Simulation summary

* Fe4Cu3Pt2 (Imm2, no. 44): DFT (PBEsol) cell volume (18 atoms) 221.3 Å³, volume per atom 12.30 Å³
* Rb3K2PuO6 (C2/m): r²SCAN+U cell volume 457.0 Å³, number of formula units Z 2
* Li2NiSiO4 (lithium nickel silicate) (Pmn21, no. 31): r²SCAN+U unit cell volume (16 atoms) 160.0 Å³, volume per atom 10.00 Å³
* NiAs-type PtSn (P63/mmc, no. 194): DFT (PBE) cell volume V (Z = 2) 83.53 Å³